Calculated properties

Within optB86b-vdW, SrIn2O4 (space group Pnma) is found to have a formation energy of -2.16 eV per atom.
TcIBr₃ (space group Cc) was studied in r²SCAN+rVV10, where its formation energy equals -0.47 eV per atom.
Y₉Al₅S₂₁ (space group R3) was studied in DFT (r2SCAN), where its formation energy equals -2.00 eV per atom.
WS₃ (space group Im3̄) was studied in DFT (PBEsol), where its formation energy equals -0.41 eV per atom.